compound  space group  measured  functional  result
orthorhombic C8H20BNaO4  P2_12_12  -  r2SCAN+rVV10  energy above hull (E_hull) 108 meV atom⁻¹; atomisation energy per atom 4.27 eV atom⁻¹; density 1.14 g/cm3
trigonal cesium rubidium molybdenum sulfide Cs3RbMo2S8  P-3m1  -  r2SCAN+rVV10  energy above hull (E_hull) 65 meV atom⁻¹; atomisation energy per atom 3.95 eV atom⁻¹; density 3.24 g/cm3
orthorhombic gadolinium ytterbium vanadium oxide GdYb3V4O16  C222  -  r²SCAN  energy above hull (E_hull) 0.0 meV atom⁻¹; atomisation energy per atom 6.21 eV atom⁻¹; density 6.01 g/cm3; formation enthalpy with spin-orbit coupling -3.132 eV atom⁻¹
orthorhombic calcium hafnium selenide Ca2HfSe4  Pbam  -  r2SCAN+rVV10  energy above hull (E_hull) 53 meV atom⁻¹; atomisation energy per atom 5.08 eV atom⁻¹; density 5.35 g/cm3; formation enthalpy with spin-orbit coupling -1.943 eV atom⁻¹
trigonal InSiSe3  P-31m  -  r2SCAN+rVV10  energy above hull (E_hull) 0.0 meV atom⁻¹; atomisation energy per atom 3.73 eV atom⁻¹; density 5.05 g/cm3
tetragonal sodium gold carbide NaAuC2  P4/mmm  -  r²SCAN  energy above hull (E_hull) 367 meV atom⁻¹; atomisation energy per atom 4.74 eV atom⁻¹; density 5.60 g/cm3; formation enthalpy with spin-orbit coupling 0.191 eV atom⁻¹
monoclinic strontium actinium gallium sulfide SrAcGaS4  P2_1/m  -  r2SCAN+rVV10  energy above hull (E_hull) 38 meV atom⁻¹; atomisation energy per atom 4.95 eV atom⁻¹; density 4.83 g/cm3; formation enthalpy with spin-orbit coupling -1.934 eV atom⁻¹
triclinic iron plutonium fluoride FePuF6  P-1  -  r2SCAN+U  energy above hull (E_hull) 81 meV atom⁻¹; density 6.19 g/cm3
Tutton salt Tl2Co(SeO4)2·6H2O  -  -  r2SCAN+U  energy above hull (E_hull) 0.0 meV atom⁻¹; density 4.01 g/cm3; formation enthalpy with spin-orbit coupling -1.058 eV atom⁻¹
monoclinic strontium copper chloride Sr2CuCl6  P2_1/c  -  r2SCAN+U+rVV10  energy above hull (E_hull) 5 meV atom⁻¹; density 3.42 g/cm3
monoclinic cadmium tin bromide CdSnBr4  C2/m  -  r2SCAN+rVV10  energy above hull (E_hull) 39 meV atom⁻¹; atomisation energy per atom 2.69 eV atom⁻¹; density 4.86 g/cm3; formation enthalpy with spin-orbit coupling -0.892 eV atom⁻¹
monoclinic C13H9BrOS  P2_1  -  r2SCAN+rVV10  energy above hull (E_hull) 230 meV atom⁻¹; atomisation energy per atom 5.16 eV atom⁻¹; density 1.76 g/cm3
C19H24N4O3  P1  -  r2SCAN+rVV10  energy above hull (E_hull) 147 meV atom⁻¹; atomisation energy per atom 4.81 eV atom⁻¹; density 1.36 g/cm3
monoclinic cesium copper zirconium fluoride Cs2Cu3ZrF12  P2_1/m  -  r2SCAN+U  energy above hull (E_hull) 0.0 meV atom⁻¹; density 4.55 g/cm3
Li2CuF5  C2/c  -  r²SCAN  energy above hull (E_hull) 5 meV atom⁻¹; atomisation energy per atom 3.87 eV atom⁻¹; density 3.56 g/cm3
orthorhombic strontium indium neptunium fluoride SrIn2NpF8  Pmmm  -  r²SCAN  energy above hull (E_hull) 127 meV atom⁻¹; atomisation energy per atom 4.79 eV atom⁻¹; density 5.53 g/cm3; formation enthalpy with spin-orbit coupling -3.287 eV atom⁻¹
monoclinic cadmium indium fluoride CdInF3  C2/m  -  r2SCAN+rVV10  energy above hull (E_hull) 56 meV atom⁻¹; atomisation energy per atom 3.55 eV atom⁻¹; density 5.78 g/cm3
Rb3Y2US6  C2/m  -  r2SCAN+rVV10  energy above hull (E_hull) 4 meV atom⁻¹; atomisation energy per atom 5.00 eV atom⁻¹; density 4.33 g/cm3; formation enthalpy with spin-orbit coupling -2.025 eV atom⁻¹
monoclinic zinc pyroarsenate (Zn2As2O7)  C2/m  -  r²SCAN  energy above hull (E_hull) 10 meV atom⁻¹; atomisation energy per atom 4.07 eV atom⁻¹; density 4.99 g/cm3
orthorhombic yttrium scandate (YScO3)  Ibca  YScO3 (perovskite, Pnma): density 4.931 g/cm³ (from unit-cell volume)  r²SCAN  energy above hull (E_hull) 38 meV atom⁻¹; atomisation energy per atom 7.16 eV atom⁻¹; density 4.51 g/cm3
trigonal sodium barium copper fluoride NaBaCuF6  P312  -  r²SCAN  energy above hull (E_hull) 36 meV atom⁻¹; atomisation energy per atom 4.21 eV atom⁻¹; density 3.93 g/cm3
monoclinic cesium rubidium gold fluoride CsRbAuF6  Cm  -  r²SCAN  energy above hull (E_hull) 6 meV atom⁻¹; atomisation energy per atom 3.20 eV atom⁻¹; density 5.41 g/cm3; formation enthalpy with spin-orbit coupling -2.091 eV atom⁻¹
NaAgMgF4  Imma  -  r²SCAN  energy above hull (E_hull) 63 meV atom⁻¹; atomisation energy per atom 4.09 eV atom⁻¹; density 3.98 g/cm3
hexagonal rubidium oxide Rb6O  P6_3/m  -  r²SCAN  energy above hull (E_hull) 0.0 meV atom⁻¹; atomisation energy per atom 1.53 eV atom⁻¹; density 1.82 g/cm3
monoclinic potassium lithium lead oxide KLiPbO2  C2/m  -  r2SCAN+rVV10  energy above hull (E_hull) 27 meV atom⁻¹; atomisation energy per atom 3.86 eV atom⁻¹; density 5.47 g/cm3; formation enthalpy with spin-orbit coupling -1.553 eV atom⁻¹
triclinic C16H12BF4FeNO2  P-1  -  r2SCAN+rVV10  energy above hull (E_hull) 219 meV atom⁻¹; atomisation energy per atom 5.29 eV atom⁻¹; density 1.78 g/cm3
triclinic Zr2ON2  P1  -  r²SCAN  energy above hull (E_hull) 0.0 meV atom⁻¹; atomisation energy per atom 7.16 eV atom⁻¹; density 5.76 g/cm3
orthorhombic cerium palladium sulfide Ce3PdS6  Cmc2_1  -  r²SCAN  energy above hull (E_hull) 120 meV atom⁻¹; atomisation energy per atom 5.20 eV atom⁻¹; density 5.16 g/cm3
alpha-hexacelsian (barium aluminosilicate)  -  BaAl2Si2O8 (hexagonal celsian): density 3.303 g/cm³ (synthetic, 96 mol% celsian)  r²SCAN  energy above hull (E_hull) 0.0 meV atom⁻¹; atomisation energy per atom 6.45 eV atom⁻¹; density 3.28 g/cm3
rhombohedral strontium technetium oxide SrTc2O8  R-3  -  r²SCAN  energy above hull (E_hull) 0.0 meV atom⁻¹; atomisation energy per atom 5.33 eV atom⁻¹; density 3.81 g/cm3
triclinic C8H9NO3  P-1  -  r2SCAN+rVV10  energy above hull (E_hull) 186 meV atom⁻¹; atomisation energy per atom 4.92 eV atom⁻¹; density 1.55 g/cm3
monoclinic CuHP2O6  C2/c  -  r2SCAN+rVV10  energy above hull (E_hull) 58 meV atom⁻¹; atomisation energy per atom 4.87 eV atom⁻¹; density 3.24 g/cm3